Calculated properties

C15 Laves phase BaPd2 (Fd-3m) by DFT-r2SCAN => unit cell volume 514.5 Å³, number of formula units Z 8
MnAl5 (P-62m) by DFT-r2SCAN => unit cell volume 89.04 Å³, number of formula units Z 1, volume per atom 14.84 Å³
BaGe3 (P63/mmc) by r²SCAN+rVV10 => unit cell volume (8 atoms) 204.1 Å³, volume per atom 25.51 Å³
AlN (P4/nmm) by r²SCAN+rVV10 => unit cell volume (Z = 2) 46.64 Å³
YSc3C3 (P213) by r²SCAN+rVV10 => unit cell volume (28 atoms) 402.1 Å³
BaSrZrPbO6 (Pmmm) by MACE-MPA-0 (machine-learned potential) => unit cell volume (Z = 1) 155.8 Å³, volume per atom 15.58 Å³
GaAl3P3N (Pmm2) by GFN1-xTB (tight binding) => unit cell volume (8 atoms) 153.1 Å³
ZrRhSi (Pnma) by DFT-PBEsol => unit cell volume (Z = 4) 188.5 Å³
MgHf2N3I (P4/mmm) by PW91 => unit cell volume 107.1 Å³, number of atoms in the cell 7, volume per atom 15.30 Å³
K3InBr4 (I4/mmm) by DFT (LDA) => unit cell volume (16 atoms) 511.6 Å³
NaAgWSe4 (I222) by rev-vdW-DF2 => unit cell volume (14 atoms) 397.7 Å³
AuPdSn2 (P-3m1) by DFT-PBE => unit cell volume (4 atoms) 88.08 Å³
3R-TaS2 by r²SCAN+D3(BJ) => unit cell volume (hexagonal axes) 174.9 Å³, number of formula units Z 3, volume per atom 19.43 Å³
LiSrVO4 (Pna21) by DFT-r2SCAN => unit cell volume (28 atoms) 380.8 Å³
Mg6IrRh2 (P-3m1) by DFT-HSE06 => unit cell volume 148.5 Å³, number of atoms in the cell 9
C10H12N2O8S2 (P-1) by PET-OMAD-S+D3(BJ) (machine-learned potential) => unit cell volume (Z = 1) 344.2 Å³
Cd2Be4Se3Te3 (P3m1) by DFT-PBEsol => unit cell volume 277.0 Å³, number of formula units Z 1, volume per atom 23.08 Å³
AgHg2GaS4 (I-42m) by PET-OMat-S (machine-learned potential) => unit cell volume 391.8 Å³, number of formula units Z 2, volume per atom 24.49 Å³
NaTl (Fd-3m) by PET-MAD-S 1.6 (machine-learned potential) => unit cell volume (Z = 8) 420.3 Å³, volume per atom 26.27 Å³
Zn4HfTi5O16 (Cm) by r²SCANh => unit cell volume 576.2 Å³, number of formula units Z 2
Y2GeI2 (R-3m) by r²SCAN+rVV10 => unit cell volume (hexagonal axes) 486.6 Å³, number of atoms in the cell 15
KClF6 (R-3) by DFT (LDA) => unit cell volume (hexagonal axes, 24 atoms) 303.0 Å³
Be2Si2P3Sb (C2) by DFT-HSE06 => unit cell volume (16 atoms) 292.2 Å³, volume per atom 18.26 Å³
PbMgF6 (R-3) by DFT-r2SCAN => unit cell volume (hexagonal axes, 24 atoms) 329.3 Å³, volume per atom 13.72 Å³